Computed values

[r²SCAN] Li8Sb2Te (space group I4/mmm): bulk modulus = 31 GPa
[r2SCAN+U+rVV10] AgCu2CoF8 (space group P1): bulk modulus = 68 GPa
[r²SCAN] La4Rh2Ag5 (space group P2/m): second-order elastic constant C46 = 3.3 GPa
[r²SCAN] bixbyite Gd2O3: computed Eg = 3.91 eV; vs observed: band gap = 5.2 eV
[r2SCAN+rVV10 shifted to the HSE06 gap] K2CeAcTe4 (space group P2/m): zero-frequency electronic refractive index = 2.25, electronic dielectric constant = 5.07, index of refraction at 589 nm = 2.38, birefringence Δn at long wavelengths = 0.118, birefringence value (Δn) at λ = 589 nm = 0.156, direct-transition absorption onset at α = 1 × 10⁴ cm⁻¹ = 3.32 eV
[PET-OMat-S (machine-learned potential)] InSbO4 (space group Cmcm): cell volume per atom = 15.2 Å³/atom
[r2SCAN+rVV10] Y6AlTe2 (space group P-62m): plasma energy ħω_p = 1.84 eV, RMS Fermi velocity = 2.29 ×10⁵ m/s, ρλ = 39.4 ×10⁻¹⁶ Ω m², minimum unscreened plasma frequency = 1.33 eV, largest principal value of ωp = 2.57 eV, figure of merit ρλ along the optimal transport axis = 22.9 ×10⁻¹⁶ Ω m²
[r2SCAN+SOC] MgLa2Al (space group P4/mmm), neutral Mg-on-Al antisite, 32-atom cell: N(E) within ~0.4 eV of EF = 0.786 states/eV per atom
[optB88-vdW] Cs2Ta2W9S22 (space group Amm2): computed Eg = 1.62 eV
[DD-RSH-CAM] BaNiO2 (space group Cmcm), Cl_O: (+/0) thermodynamic transition level above the valence band edge = 1.54 eV, (+/0) thermodynamic transition level below the conduction band edge = 3.03 eV
[r2SCAN+rVV10] LiSO3F (space group C2/m): bulk modulus = 19 GPa
[AMSET without the carriers' screening of phonons (r2SCAN's bands fitted to HSE06's, with spin-orbit coupling)] CuTeCl5 (space group P4/n), temperature: 300, bands: hse06, carriers: electrons, doping: 19: μe (AMSET, 300 K) = 25 cm²/Vs, electron drift mobility along the second-best axis at T = 300 K from AMSET = 6 cm²/Vs, POP share of the total electron scattering rate at 300 K (pure crystal) = 98 %, polar optical phonon scattering rate of electrons in the pure crystal at 300 K = 136.2 per ps, AMSET carrier mobility at an n-type doping level of 10¹⁹ cm⁻³ and T = 300 K = 19 cm²/Vs, σ (AMSET, ne = 10¹⁹ cm⁻³, T = 300 K) = 30 S/cm
[r2SCAN+rVV10] GeTeSe (space group P21/m): mean energy of the filled tellurium 5p states measured from the Fermi level = -3.30 eV, per-atom electron population of the occupied Se(4p) states = 4.3, mean energy of the filled selenium 4p states measured from the Fermi level = -3.33 eV
[r²SCAN] MgNi2In2 (space group Pmmn): per-atom electron population of the occupied Ni(3d) states = 9.0, mean energy of the filled nickel 3d states measured from the Fermi level = -1.64 eV, per-atom electron population of the occupied In(5s) states = 1.3, mean energy of the filled indium 5s states measured from the Fermi level = -5.92 eV, per-atom electron population of the occupied In(5p) states = 2.5, mean energy of the filled indium 5p states measured from the Fermi level = -3.09 eV
[HSE06] Pd2IrTe2 (space group Ibam): computed band-gap energy (incl. SOC) = 0.00 eV
[r²SCAN] LaYO2Te (space group I4mm), for T = 300 K: cubic anharmonic force as a percentage of the harmonic force at classical thermal displacements = 15, percent 4-phonon contribution to τ⁻¹ of heat-carrying phonons = 11, percentage of lattice thermal conductivity from wave-like tunnelling = 2
[r²SCAN] Rb3Sr2SbO6 (space group C2/m): E_hull = 0.0 meV per atom, cohesive energy = 4.24 eV per atom, mass density = 5.09 g/cm3, formation energy E_f calculated with spin–orbit coupling (SOC) = -2.119 eV per atom
[r²SCAN] Y3IrSi3 (space group C2/m): lightness (L*) = 70, a* value = -1, b* value = -1, C* = 1
[r²SCAN] La2P4O13 (space group C2/c), for T = 300 K: frequency at which the normalised accumulated lattice thermal conductivity for 100 nm crystallites reaches 50% = 51 cm⁻¹
[r2SCAN shifted to the HSE06 gap] MnP4 (space group Cc): zero-frequency electronic refractive index = 3.68, electronic dielectric constant = 13.6, index of refraction at 589 nm = 4.31, birefringence Δn at long wavelengths = 0.112, birefringence value (Δn) at λ = 589 nm = 0.373, direct-transition absorption onset at α = 1 × 10⁴ cm⁻¹ = 1.95 eV
[PBEsol] orthorhombic perovskite NaOsO3 (remark: in its own antiferromagnetic order): magnetic moment per atom = 0.00 Bohr magnetons per atom
[r2SCAN with spin–orbit coupling] Sc4CoNi3 (space group P4/mmm): orbital contribution to the Co magnetic moment with spins oriented along the c axis = 0.040 μ_B, orbital moment μL of Co for spins parallel to the a axis = 0.044 μ_B
[r2SCAN+U] KFeTeO6 (space group P312): bulk-to-shear modulus ratio = 1.92, longitudinal speed of sound = 4.92 km s⁻¹, transverse speed of sound = 2.73 km s⁻¹, average speed of sound = 3.04 km s⁻¹, θ_Debye = 369 K, κ_min = 0.96 W m-1 K-1
[a search for hops corrected in HSE06 (with a learned potential, which alone relaxed some or all structures)] Ca4MnO6 (space group R-3c), ion: O, by: vacancy, directions: 1 (remark: here with no correction for the supercell's size): HSE06 hybrid-functional diffusion barrier of oxygen vacancies along the easiest route = 0.79 eV
[r2SCAN+rVV10 shifted to the HSE06 gap] C12H15CuN3O5 (space group P-1): direct-transition absorption onset at α = 1 × 10⁴ cm⁻¹ = 4.51 eV, computed E_onset − Eg = 0.46 eV, direct-transition absorption onset at α = 10 × 10⁴ cm⁻¹ = 5.21 eV, absorption coefficient at 589 nm from direct transitions = 0.00 per μm, ideal solar cell efficiency η (thickness L = 0.5 μm, direct absorption) = 0.0 %
[r2SCAN+U] Ca3Mn2O8 (space group R-3m): cell volume per atom = 12.4 Å³/atom
[r²SCAN] CaCeEuYBi2Au2O12 (space group P1): cell volume per atom = 14.5 Å³/atom
[r²SCAN] NbCoNiB2 (space group I-4m2): Nb-4d N(EF) per eV per Nb atom = 0.66, Co-3d N(EF) per eV per Co atom = 0.65, Ni-3d N(EF) per eV per Ni atom = 0.39, B-2p N(EF) per eV per B atom = 0.12
[r2SCAN+rVV10] Sb–Se–S glass (50 at.% Sb, 25 at.% Se and 25 at.% S) (remark: a learned potential made the glass): ρ = 4.97 g/cm3
[r²SCAN] Mg2HgZn2Se5 (space group I-4m2), As_Se (next to 4 Mg), 1 out of 25: total spin moment per cell = 0.960 μ_B, largest local spin magnetic moment μ_spin = 0.287 μ_B
[HSE06 with spin–orbit coupling] LiBO2 (space group I-42d), holes: Seebeck coefficient at 600 K and a carrier concentration of 1e+18 cm⁻³ = 803 μV/K, Seebeck coefficient at 600 K and a carrier concentration of 1e+19 cm⁻³ = 604 μV/K, Seebeck coefficient at 600 K and a carrier concentration of 1e+20 cm⁻³ = 408 μV/K, Seebeck coefficient at 600 K and a carrier concentration of 1e+21 cm⁻³ = 223 μV/K
[r2SCAN+U] ScCrF5 (space group P21/c): hole effective mass at 3° from the c axis = 12 m0, effective hole mass parallel to b = 38 m0